NbSiP in P4/nmm, No. 129 by PET-MAD-S 1.6 (machine-learned potential) => volume of the conventional unit cell 91.22 Å³, number of atoms in the cell 6